| crystal | symmetry | method | remark | result |
|---|---|---|---|---|
| orthorhombic BeCdSi2P4 | No. 40 | PBEsol | - | cell volume (32 atoms) 606.4 Å³ |
| rhombohedral Nb2Ru3Co | No. 166 | HSE06 | - | cell volume (hexagonal axes, 18 atoms) 259.2 Å³ |
| AlB2-type TiB2 | - | r2SCAN+rVV10 | - | cell volume (Z = 1) 25.52 Å³; volume per atom 8.505 Å³ |
| monoclinic CoPd2NiGe4 | No. 6 | PBEsol | - | cell volume (Z = 1) 115.3 Å³ |
| monoclinic Ga4AsSb3 | No. 8 | r2SCAN | - | cell volume 436.2 Å³; number of formula units Z 2 |
| CsKSn2Bi2 | P3m1 | HSE06 | - | cell volume 248.5 Å³; number of formula units Z 1; volume per atom 41.42 Å³ |
| orthorhombic CaYSi2 | No. 38 | TPSS | - | cell volume 179.0 Å³; number of atoms in the cell 8 |
| orthorhombic MnFe6Ga6 | No. 71 | r2SCAN | - | cell volume (Z = 2) 356.5 Å³ |
| monoclinic ordered Mg0.5Cd0.25Zn0.25Te | No. 8 | PET-MAD-S 1.6 (machine-learned potential) | - | cell volume 522.4 Å³; number of atoms in the cell 16 |
| monoclinic V2Co3Cu3 | No. 12 | PBEsol | - | cell volume 176.3 Å³; number of formula units Z 2 |
| trigonal Sn3Ge3Si2 | No. 156 | r2SCAN+SOC | - | cell volume 211.5 Å³; number of formula units Z 1 |
| tetragonal BaAg2SnSe4 | No. 112 | r2SCAN | - | cell volume (16 atoms) 450.5 Å³ |
| trigonal Ta3VW2C3 | No. 156 | HISS | - | cell volume 113.5 Å³; number of formula units Z 1 |
| orthorhombic Hf2ZrMoO8 | No. 25 | PET-OMat-S (machine-learned potential) | - | cell volume (12 atoms) 132.5 Å³ |
| ZrNiSi | P4/nmm | SCAN | - | cell volume (Z = 2) 89.84 Å³ |
| L12 ScPd3 | - | PBE | - | cell volume (4 atoms) 64.32 Å³ |
| orthorhombic GaAl4P4As | No. 44 | SevenNet-0 (machine-learned potential) | - | cell volume 426.3 Å³; number of formula units Z 2 |
| trigonal Hf2S | No. 164 | optB88-vdW | - | cell volume (Z = 1) 58.19 Å³; volume per atom 19.40 Å³ |
| tetragonal Hf5Te4 | No. 87 | PBEsol | - | cell volume 419.3 Å³; number of atoms in the cell 18; volume per atom 23.29 Å³ |
| orthorhombic RbNiScF6 | No. 74 | r2SCAN+U | - | cell volume 585.4 Å³; number of atoms in the cell 36 |
| tetragonal HgCdS2 | No. 115 | r2SCAN+rVV10 | - | cell volume 101.2 Å³; number of formula units Z 1 |
| orthorhombic Al2CS | No. 21 | r2SCAN | - | cell volume 364.8 Å³; number of atoms in the cell 24 |
| triclinic C16H4F6P2O2 | No. 2 | r2SCAN+D3(BJ) | - | cell volume (Z = 1) 353.7 Å³ |
| CsCl-type MgEr | - | r2SCAN | doubtful | cell volume (2 atoms) 54.35 Å³ |
| trigonal Ba2H3Br | No. 164 | WC | - | cell volume 124.9 Å³; number of formula units Z 1 |
| trigonal Pb3Zn3Se5Te | No. 156 | SevenNet-0 (machine-learned potential) | - | cell volume 379.1 Å³; number of atoms in the cell 12 |
| BaSr2O3 | C2/c | PBEsol | - | cell volume 434.1 Å³; number of formula units Z 4 |
| tetragonal Ga4SiGeSe2 | No. 82 | M06-SX | - | cell volume 372.9 Å³; number of formula units Z 2 |
| orthorhombic WAl2 | No. 65 | PBEsol | - | cell volume (Z = 4) 179.6 Å³ |
| LaNi2Ga2 | I4/mmm | PET-OMat-S (machine-learned potential) | - | cell volume (Z = 2) 178.4 Å³ |
| tetragonal Ti3Nb3C4N2 | No. 99 | PBEsol | - | cell volume (12 atoms) 123.9 Å³ |
| monoclinic Bi2CdS4 | No. 12 | vdW-DF-cx | - | cell volume (Z = 4) 671.7 Å³ |